At the r2SCAN+rVV10 level, Ca(H₂PO₄)₂·H₂O [P1̄] shows an in-plane electron effective mass of 0.55 m0, an n-type DOS effective mass of 0.58 m0, a CB effective density of states at 300 K of 1.1e+19 cm^-3, an energy distance from the lowest conduction band to the next of 1.30 eV, a hole effective mass of 9.0 m0 and an intralayer hole effective mass of 7.1 m0.
At the r2SCAN level, Ti₃Pd₂In₂ [R3̄m] shows a shortest Ti–Pd distance of 2.64 Å, a shortest Pd–In distance of 2.73 Å and a first-neighbor distance r(Ti–Ti) of 2.80 Å.
According to r2SCAN+rVV10, ruthenium tetraoxide [C2/c] (+2% equibiaxial strain in (001)) (remark: doubtful) has a harmonic average of the effective mass of holes over crystal directions of 2.473 m0.
According to PBEsol+SOC, CoPdCu [Imm2] has a net magnetic moment μ of 0.7 Bohr magnetons per atom.
At the r2SCAN level, F substituting for O (next to 2 Pt and 1 Ti) in TiPtO4 [I41md] (1 in 24) shows a ΔE_sub of 0.0 eV.
At the r2SCAN with HSE06 band edges level, a Ni-on-vanadium substitution (Ni_V) in SrVO₂(SeO₃)F [Pbca] (growth conditions giving the lowest defect formation energy) (remark: further charges may be stable) shows a defect formation energy at the valence band maximum (q = -3) of 13.27 eV.
According to r2SCAN, Pd₂CuZn₃ [P3̄m1] has an optical absorption per unit volume of a small spherical particle in water between 400 and 700 nm of 37 μm²/μm³ and an optical absorption per unit volume of a small spherical particle in water between 700 and 1350 nm of 0.93 μm²/μm³.
At the r2SCAN level, Heusler TmAg₂In shows a shortest Ag–In distance of 2.98 Å and a shortest Tm–Ag distance of 2.98 Å.
According to HSE06, CuGeF₆ [P2₁/c] has a computed electronic band gap of 4.6 eV.
At the r2SCAN level, Ce₃Ni₁₃B₂ [P6/mmm] shows a spontaneous magnetization of 0.012 T and a degree of spin polarisation at the Fermi energy of 32 %.
According to r2SCAN with spin–orbit coupling, LiLuP2S6 [C2/c] has a hole-band spin splitting of 0.00 meV, a VB spin-splitting coefficient α of 0.00 eV Å, a conduction-band spin splitting of 0.00 meV and a conduction-band spin-splitting coefficient α of 0.00 eV Å.
At the HSE06 level, Sr₃Lu₂O₆ [I4/mmm] shows a computed minimum direct energy gap of 4.35 eV, a computed band gap in the presence of spin-orbit coupling of 4.23 eV and a computed Eg^dir (with SOC) of 4.26 eV.
At the r2SCAN+rVV10 with HSE06 band edges level, Fm3̄m TiN(100)/P2₁/c As₂Se₃(010) (remark: this method failed a lab check: a barrier's change between two metals on one substrate) shows an n-type SBH of 1.05 eV and a p-type SBH of 0.915 eV.
At the r2SCAN+rVV10 level, Na2ZnGeBr6 [R3] shows a V/N of 29 Å³ per atom.
At the r2SCAN+rVV10 level, Pnma NiGe(101) on Pnma Ni2Ge(100) shows an interfacial work of separation of 2.92 J m⁻², a shortest nearest-neighbor distance across the interface of 2.31 Å and a contact potential of -0.20 eV.
At the r2SCAN level, Cs2ThW3O12 [R-3m] shows an energy above the convex hull of 60 meV atom⁻¹, an atomization energy per atom of 6.27 eV atom⁻¹, a crystal density of 6.79 g/cm^3 and a formation enthalpy with spin-orbit coupling of -2.632 eV atom⁻¹.